Calculated properties

compound & space group & system & theory & remark & result \\
\hline
calcium magnesium telluride CaMg$_{3}$Te$_{4}$ & Pm-3m, #221 & - & LDA & - & elastic Debye temperature 282.8 K \\
sodium sulfide NaS$_{3}$ & P2$_{1}$/c, #14 & - & r2SCAN & - & field gradient Vzz (Na) -0.41 ×10²¹ V/m²; field gradient's asymmetry (Na) 0.44; quadrupole coupling size (Na) 1.02 MHz; highest NQR line (Na) 0.527 MHz \\
TaNb$_{3}$Ir$_{2}$Al$_{6}$ intermetallic & P3m1, #156 & - & PET-OMat-S (machine-learned potential) & - & volume 15.7 Å³/atom \\
Li2Er2B2TeO10 & P21/c & - & r2SCAN & - & formation energy -2.68 eV/atom \\
V2PdPt & P4/mmm & - & r2SCAN & - & plasma frequency 4.57 eV; rms Fermi velocity 3.50 ×10⁵ m/s; resistivity times mean free path 9.22 ×10⁻¹⁶ Ω m²; lowest plasma frequency 4.13 eV; highest plasma frequency 5.34 eV; resistivity times mean free path along best axis 7.49 ×10⁻¹⁶ Ω m² \\
Rb3Y2NpSe6 & C2/m & - & r2SCAN+rVV10 & - & electrons per atom (filled shells, Se 4p) 4.9; band centre from the valence band top (filled shells, Se 4p) -2.59 eV \\
a-Al$_{30.6}$La$_{11.3}$O$_{48.2}$N$_{9.9}$ & - & - & r2SCAN+rVV10 & a learned potential made the glass & mean Born charge (Al) 2.64 e; mean Born charge (La) 3.98 e; mean Born charge (N) -2.41 e; mean Born charge (O) -2.12 e \\
Heusler Au$_{2}$HfIn & - & - & r2SCAN & - & root mean square Fermi speed 0.94 ×10⁶ m/s; coupling weighted logarithmic mean phonon energy 6.8 meV; coupling weighted root mean square phonon energy 8.5 meV; lambda times mean square phonon energy 34 meV²; phonon energy below which half of lambda lies 6.1 meV; highest phonon energy 19 meV \\
Rb2ZrClBr5 & I4mm & - & r2SCAN & - & formation energy -2.04 eV/atom \\
GdCo$_{2}$ intermetallic & Fd-3m, #227 & (1 1 1) surface plane & r2SCAN & - & work function 2.56 eV \\
a-IGTO (Sn:In:Ga = 55:35:10) & - & - & r2SCAN & a learned potential made the glass & static dielectric constant 14.745 \\
CaGe4O9 & C2 & +1% biaxial strain in the (010) plane & r2SCAN & - & static dielectric constant 12.1 \\
niobium tungsten germanide Nb$_{14}$WGe & Cmmm, #65 & - & r2SCAN & - & calculated band gap 0.00 eV \\
NiPd$_{6}$Ga intermetallic & P4/mmm, #123 & double counting: fixed, bands: pbesol, kelvin: 600 & PBEsol+DMFT at 600 K with a fixed double counting, paramagnetic & - & paramagnet's gap by DMFT 0.0 eV; mass enhancement by DMFT 1.35; electronic heat capacity coefficient γ by DMFT, per formula unit 26.2 mJ/(mol K²); paramagnet's largest lasting local moment along one axis by DMFT 0.54 μB; largest instantaneous local moment along one axis by DMFT 1.06 μB \\
LaB$_{3}$O$_{6}$ & C2/c, #15 & - & r2SCAN & - & electrons per atom (filled shells, La 5d) 1.0; band centre from the valence band top (filled shells, La 5d) -3.01 eV; electrons per atom (filled shells, La 4f) 0.2; band centre from the valence band top (filled shells, La 4f) -2.04 eV; electrons per atom (filled shells, B 2p) 1.1; band centre from the valence band top (filled shells, B 2p) -5.31 eV \\
ZrSiO$_{4}$ & I4$_{1}$/amd, #141 & nearest-neighbor N$_{O}$–Al$_{Si}$ pair & HSE06 & - & metastable transition level above valence band (+1/0) 1.85 eV; metastable transition level below conduction band (+1/0) 4.60 eV; metastable transition level above valence band (0/-1) 2.04 eV; metastable transition level below conduction band (0/-1) 4.41 eV \\
YNi$_{4}$In intermetallic & F-43m, #216 & (1 1 1) surface plane, terminated by half a plane of In over Ni & r2SCAN & - & work function 3.98 eV \\
Fe(110)/Ti-terminated TiB$_{2}$(0001) interface & - & - & r2SCAN+rVV10 & - & work of separation 4.69 J/m²; work of adhesion (at most twice the metal's surface energy) 4.69 J/m²; contact angle 49 degrees; spacing 2.24 Å \\
rock-salt NbC & Fm-3m & dilute O solute on C's site & r2SCAN & with a chemical potential of 0.0 eV for the replaced atom & heat of solution from its element -3.20 eV \\
CuFeS2 & I-42d & - & AM05 & without LO-TO splitting & highest zone-center phonon frequency 384 cm-1 \\
NaHCl$_{2}$ & Pnnm, #58 & under uniaxial strain of +4.5% in the [010] direction & HSE06 & - & lattice constant a 5.788 Å; lattice constant b 7.261 Å; density 1.801 g/cm³; mean distance to the nearest neighbour 1.874 Å; shortest distance from Cl to its first shell of neighbours 1.550 Å; longest distance from Cl to its first shell of neighbours 1.550 Å \\
SiO$_{2}$/Si(001), graded model & - & - & r2SCAN+rVV10 & not checked against measurements & electronic permittivity of the film along the normal 2.07 \\
cesium chromium bromide Cs$_{3}$Cr$_{2}$Br$_{9}$ & P6$_{3}$/mmc, #194 & (0001) surface plane, terminated by Cs over 3 Br, from the bulk band edges & HSE06 & - & surface electron affinity 3.85 eV \\
Ba3Sr2Al5Sn & P-6m2 & - & r2SCAN & - & mean interband ε2 from 800 to 2500 nm 26 \\
thallium copper scandium telluride TlCu$_{3}$Sc$_{2}$Te$_{5}$ & Cmcm, #63 & temperature: 300 & Boltzmann equation in PET-MAD, on a structure that the potential relaxed and DFT didn't & - & mean lattice thermal conductivity at 300 K by the Boltzmann equation in a learned potential 0.61 W/(m K); lattice thermal conductivity in its best direction at 300 K by the Boltzmann equation in a learned potential 0.86 W/(m K); lattice thermal conductivity in its worst direction at 300 K by the Boltzmann equation in a learned potential 0.45 W/(m K); ratio of the best direction's lattice thermal conductivity to the worst's at 300 K by the Boltzmann equation in a learned potential 1.90; mean lattice thermal conductivity with one isotope of each element at 300 K by the Boltzmann equation in a learned potential 0.61 W/(m K); mean width of the phonons, as a share of their frequency, at 300 K by the Boltzmann equation in a learned potential 7.67 % \\
silver nickel oxide Ag$_{2}$NiO$_{2}$ & R-3m, #166 & - & r2SCAN+U & In frozen waves, with the same functional and other k-points, the mode nearest to the one at 239 cm⁻¹ lies at 228, so that frequency is doubtful & highest mode slope 4.5 cm-1/GPa; highest mode Gruneisen parameter 1.58; least Gruneisen parameter of modes from 50 cm-1 1.4; bulk modulus 149 GPa \\
P21/c Ca3WO6(010) on Cmc21 Bi2SiO5(110) & - & - & r2SCAN+rVV10 & - & work of separation 1.33 J/m²; shortest distance across 2.16 Å; interface dipole 0.66 eV \\
SiSeS & Ima2 & - & r2SCAN+rVV10 and r2SCAN & - & electron Frohlich coupling 0.723; electron polaron binding 44 meV; electron polaron mass 1.0 m_e; hole Frohlich coupling 0.880; hole polaron binding 53 meV; hole polaron mass 2.1 m_e \\
SrRu$_{2}$AsP & I4mm, #107 & - & r2SCAN & - & electrons per atom (filled shells, Ru 4d) 7.5; band centre from the Fermi level (filled shells, Ru 4d) -2.74 eV; electrons per atom (filled shells, As 4s) 1.6; band centre from the Fermi level (filled shells, As 4s) -11.93 eV; electrons per atom (filled shells, As 4p) 3.7; band centre from the Fermi level (filled shells, As 4p) -4.23 eV \\
strontium aluminum iridium oxide Sr$_{2}$AlIrO$_{6}$ & Fm-3m, #225 & - & r2SCAN & - & colour CIELAB (L*) 41; colour CIELAB (a*) -7; colour CIELAB (b*) -9; colour CIELAB (C*) 12 \\
scandium cobalt nickel boride ScCoNiB$_{2}$ & I-4m2, #119 & - & r2SCAN & - & field gradient Vzz (B) -0.18 ×10²¹ V/m²; field gradient's asymmetry (B) 0.35; quadrupole coupling size (B) 0.180 MHz; highest NQR line (B) 0.092 MHz \\
Ba$_{2}$PBr & R-3m, #166 & - & EV93 & - & mean electron effective mass 0.56 m_e \\